{"formula": "Se substituting for Ge or Si at the NiSi₀.₅Ge₀.₅(010)/Si₀.₅Ge₀.₅(001) interface", "case": "1.62×10¹⁴ per cm²", "xc": "r²SCAN", "remark": "a nearly equal site gives another shift; an idealized interface; this method failed its lab check", "energy relative to the main interface site (in place of Si, in the interior of Si0.5Ge0.5) [eV]": 1.36, "energy relative to the main interface site (in place of Ge, in the interior of Si0.5Ge0.5) [eV]": 1.23, "energy relative to the main interface site (in place of Si, in the seventh atomic layer of Si0.5Ge0.5) [eV]": 1.26, "energy relative to the main interface site (in place of Ge, in the third atomic layer of Si0.5Ge0.5) [eV]": 0.63, "energy relative to the main interface site (in place of Ge, in the second atomic layer of Si0.5Ge0.5) [eV]": 0.19, "energy relative to the main interface site (in place of Ge, in the first atomic layer of Si0.5Ge0.5) [eV]": 0.02}
{"formula": "Ni in place of Co at the interface of CoSi2(111) on Si(111), type B", "case": "1.95×10¹⁴ per cm²", "xc": "HSE06", "remark": "the contact is strongly strained; an idealized interface; the same calculation in r2SCAN failed its lab check", "energy relative to the main interface site (in place of Co, in the second atomic layer of CoSi2) [eV]": 0.00, "energy relative to the main interface site (in place of Co, in the interior of CoSi2) [eV]": -0.62}
{"formula": "C in place of Ge or Si at the interface of SiO2 on Si0.5Ge0.5(001)", "case": "1.62×10¹⁴ per cm²", "xc": "HSE06", "remark": "energies inside the oxide are probably several eV too high; an idealized interface; this method failed its lab check", "energy relative to the main interface site (in place of Si, in the interior of Si0.5Ge0.5) [eV]": 0.96, "energy relative to the main interface site (in place of Ge, in the second atomic layer of Si0.5Ge0.5) [eV]": 0.00, "energy relative to the main interface site (in place of Si, in the interior of SiO2) [eV]": 5.05}
{"formula": "C49-TiSi₂(021)/Si(110) interface with interstitial Cl", "case": "1.19×10¹⁴ per cm²", "xc": "HSE06", "remark": "another sort of site lies lower; the contact is strongly strained; an idealized interface; the same calculation in r2SCAN failed its lab check", "energy relative to the main interface site (as an interstitial, in the interior of Si) [eV]": 3.74, "energy relative to the main interface site (as an interstitial, in the interface) [eV]": 0.00, "energy relative to the main interface site (as an interstitial, in the interior of C49-TiSi2) [eV]": 6.24}
{"formula": "O_N at the Pt(311)/GaN(10-10) interface", "case": "2.02×10¹⁴ per cm²", "xc": "r²SCAN", "remark": "a lone dopant may differ; an idealized interface; this method failed its lab check on Si and Ge", "energy relative to the main interface site (in place of N, in the interior of GaN) [eV]": 1.72, "energy relative to the main interface site (in place of N, in the sixth atomic layer of GaN) [eV]": 1.26, "energy relative to the main interface site (in place of N, in the third atomic layer of GaN) [eV]": 0.51, "energy relative to the main interface site (in place of N, in the second atomic layer of GaN) [eV]": 0.00, "energy relative to the main interface site (in place of N, in the first atomic layer of GaN) [eV]": 0.17}
{"formula": "Mg in place of Ga at the interface of Au(001) on GaAs(001)", "case": "1.56×10¹⁴ per cm²", "xc": "r²SCAN", "remark": "an idealized interface; this method failed its lab check on Si and Ge", "energy relative to the main interface site (in place of Ga, in the interior of GaAs) [eV]": 0.90, "energy relative to the main interface site (in place of Ga, in the seventh atomic layer of GaAs) [eV]": 0.80, "energy relative to the main interface site (in place of Ga, in the third atomic layer of GaAs) [eV]": 0.51, "energy relative to the main interface site (in place of Ga, in the first atomic layer of GaAs) [eV]": 0.00}
{"formula": "interfacial silicon impurity on germanium lattice sites, Y₃Ge₅(0001) on Ge(111)", "case": "1.2×10¹⁴ per cm²", "xc": "r²SCAN", "remark": "an idealized interface; this method failed its lab check", "energy relative to the main interface site (in place of Ge, in the interior of Ge) [eV]": 0.01, "energy relative to the main interface site (in place of Ge, in the sixth atomic layer of Ge) [eV]": 0.01, "energy relative to the main interface site (in place of Ge, in the third atomic layer of Ge) [eV]": 0.00, "energy relative to the main interface site (in place of Ge, in the second atomic layer of Ge) [eV]": 0.01, "energy relative to the main interface site (in place of Ge, in the first atomic layer of Ge) [eV]": 0.16, "energy relative to the main interface site (in place of Ge, in the second atomic layer of Y3Ge5) [eV]": 0.18}
{"formula": "S in place of Si at the interface of C49-TiSi2(021) on Si(110)", "case": "1.19×10¹⁴ per cm²", "xc": "r²SCAN", "remark": "another sort of site lies lower; the contact is strongly strained; an idealized interface; this method failed its lab check", "energy relative to the main interface site (in place of Si, in the interior of Si) [eV]": 2.34, "energy relative to the main interface site (as an interstitial, in the interior of Si) [eV]": 2.44, "energy relative to the main interface site (in place of Si, in the fifth atomic layer of Si) [eV]": 2.24, "energy relative to the main interface site (in place of Si, in the third atomic layer of Si) [eV]": 1.54, "energy relative to the main interface site (in place of Si, in the first atomic layer of Si) [eV]": 0.12, "energy relative to the main interface site (as an interstitial, in the interface) [eV]": -0.97}
{"formula": "C in place of Si at the interface of SiO2 on Si(111), graded model", "case": "1.95×10¹⁴ per cm²", "xc": "HSE06", "remark": "energies inside the oxide are probably several eV too high; an idealized interface; this method failed its lab check", "energy relative to the main interface site (in place of Si, in the interior of Si) [eV]": 0.37, "energy relative to the main interface site (in place of Si, in the third atomic layer of Si) [eV]": 0.02, "energy relative to the main interface site (in place of Si, in the second atomic layer of Si) [eV]": 0.00, "energy relative to the main interface site (in place of Si, in the interior of SiO2) [eV]": 4.26}
{"formula": "S in place of As at the interface of Ag(110) on GaAs(110)", "case": "2.2×10¹⁴ per cm²", "xc": "r²SCAN", "remark": "a lone dopant may differ; an idealized interface; this method failed its lab check on Si and Ge", "energy relative to the main interface site (in place of As, in the interior of GaAs) [eV]": 1.15, "energy relative to the main interface site (in place of As, in the fifth atomic layer of GaAs) [eV]": 0.87, "energy relative to the main interface site (in place of As, in the second atomic layer of GaAs) [eV]": 0.18, "energy relative to the main interface site (in place of As, in the first atomic layer of GaAs) [eV]": 0.00}
{"formula": "interstitial H at the SiO₂/Si(001) interface, graded model", "case": "1.69×10¹⁴ per cm²", "xc": "r²SCAN", "remark": "another sort of site lies lower; energies inside the oxide are probably several eV too high; a lone dopant may differ; an idealized interface; this method failed its lab check", "energy relative to the main interface site (as an interstitial, in the interior of Si) [eV]": 0.40, "energy relative to the main interface site (as an interstitial, in the interface) [eV]": 0.00, "energy relative to the main interface site (in place of O, in the interface) [eV]": -0.27, "energy relative to the main interface site (as an interstitial, in the interior of SiO2) [eV]": 0.99}
{"formula": "substitutional S on the Ge site at the GaAs/Ge(001) interface", "case": "1.55×10¹⁴ per cm²", "xc": "HSE06", "energy relative to the main interface site (in place of Ge, in the interior of Ge) [eV]": 0.74, "energy relative to the main interface site (in place of Ge, in the second atomic layer of Ge) [eV]": 0.00}